Within DFT-PBEsol, Ti4CdCu (space group Cmmm) is found to have a volume of the unit cell (Z = 2) of 194.5 Å³. Within DFT-PBEsol, Sr4Hg3Ga (space group Pmm2) is found to have a unit cell volume (8 atoms) of 252.0 Å³ and a volume per atom of 31.50 Å³. Within r²SCAN+rVV10, Cs2AgI (space group Fm-3m) is found to have a cell volume (16 atoms) of 713.4 Å³. hexagonal osmium monoboride was studied in hybrid DFT (HSE06), where its cell volume V (2 atoms) equals 20.46 Å³ and its volume per atom equals 10.23 Å³. Within r²SCAN+rVV10, hexagonal delafossite YCuO2 is found to have a conventional cell volume of 121.5 Å³ and a number of formula units Z of 2. Re4Tc (space group P6_3/mmc) was studied in DFT (r2SCAN), where its unit-cell volume equals 146.3 Å³ and its number of atoms in the cell equals 10. Within EAM (force field), Ag2Cu4Pt (space group Imm2) is found to have a unit-cell volume (Z = 2) of 194.1 Å³. La4SiTe3 (space group P2/c) was studied in r²SCAN+rVV10, where its unit cell volume (16 atoms) equals 529.6 Å³ and its volume per atom equals 33.10 Å³. Within PET-OMat-S (machine-learned potential), PdAu2InSn (space group P3m1) is found to have a volume of the unit cell of 108.2 Å³, a number of formula units Z of 1 and a volume per atom of 21.65 Å³. BaZrN2 (space group I-42d) was studied in hybrid DFT (HSE06), where its unit-cell volume equals 308.8 Å³, its number of formula units Z equals 4 and its volume per atom equals 19.30 Å³. CaLu2ZrSeS5 (space group Cm) was studied in DFT (r2SCAN), where its unit cell volume (Z = 2) equals 506.8 Å³. Within BEEF-vdW, L21 Co2FeSi is found to have a cell volume V (16 atoms) of 178.9 Å³. gold dioxide (space group Cmcm) was studied in PBE+D3(BJ), where its volume of the unit cell equals 165.7 Å³ and its number of formula units Z equals 4. Mg2CoCu3 (space group R-3m) was studied in HISS, where its conventional cell volume (hexagonal axes, Z = 3) equals 250.7 Å³. Within DFT (r2SCAN), HgGaSbTe (space group R3m) is found to have a unit cell volume (hexagonal axes) of 382.9 Å³ and a number of formula units Z of 3. iron(III) oxyhydroxide (space group P2/c) was studied in r²SCAN+rVV10, where its cell volume (16 atoms) equals 141.8 Å³.